First-principles data

We ran r²SCAN+rVV10 on Ru2TeSe3 (Pm) and found that its interband ε2 (0.5 eV) is 6.0, its interband ε2 (0.75 eV) is 7.4, its interband ε2 (1 eV) is 12, its interband ε2 (1.25 eV) is 24, its interband ε2 (1.5 eV) is 23 and its interband ε2 (2 eV) is 18. When dizirconium silicide (I4/mcm) is calculated with PET-MAD-S 1.6 (machine-learned potential), the energy of formation is -0.8 eV per atom. Experiment gives it a formation enthalpy of -210 kJ/mol, or -0.724 eV/atom (298 K). When AlRh3Y2 (R-3m) is calculated with r2SCAN, the elastic constant (C11) is 233 GPa, the elastic constant (C12) is 70.4 GPa, the elastic constant (C13) is 98.1 GPa, the elastic constant (C33) is 244 GPa, the elastic constant (C44) is 28.9 GPa and the elastic constant (C14) is 12.5 GPa. We ran r2SCAN on Al20FeU2 (I-42m) and found that its nearest neighbours (Fe–Al) is 2.44 Å, its nearest neighbours (Al–Al) is 2.61 Å and its nearest neighbours (U–Al) is 2.90 Å. When In3Pt2Ba4 (C2/m) is calculated with r2SCAN, the interband ε2 (3 eV) is 7.3 and the interband ε2 (5 eV) is 3.9. We ran HSE06 on ZrTiMoPd (F-43m) (remark: doubtful: it includes the strain energy of another functional's geometry) and found that its energy of formation is -0.4 eV per atom. We ran r²SCAN+rVV10 on AuCu2F8 (C2/m) and found that its site moments (Cu) is 0.40 μB. When cubic perovskite cesium germanium bromide is calculated with r²SCAN+rVV10, the bulk modulus is 28 GPa. We ran r²SCAN+rVV10 on C15H9ClN4O (P-1) and found that its electron density of states mass is 12 m_e, its effective density of conduction states at 300 K is 1.1e+21 per cm³, its distance to the next conduction band is 0.08 eV, its hole mass is 2.9 m_e, its hole density of states mass is 6.3 m_e and its effective density of valence states at 300 K is 3.9e+20 per cm³. We ran r2SCAN on SrMgYWO6 (Cm) and found that its density of states within about 0.2 eV of the Fermi level is 0.464 states/eV per atom. We ran HSE06 on the RhLa2SrO6(001) surface (P2_1/c) (terminated by O over 2 La, from the bulk band edges) and found that its surface electron affinity is 2.5 eV. We ran r²SCAN+rVV10 on BiAgCa (F-43m) and found that its density is 7.26 g/cm³, its energy above competing phases is 30 meV/atom, its cohesive energy is 3.26 eV/atom and its states at Fermi level is 0.00 per eV per atom.